Computed values

1. orthorhombic PtGe2 (101)/tetragonal Ca4P2O (001) interface: r2SCAN+rVV10 shortest distance across 2.54 Å, interface dipole 1.77 eV